Simulation summary

At the r²SCAN level, Cu3Au-type TiZn3 shows a cell volume V (4 atoms) of 58.32 Å³.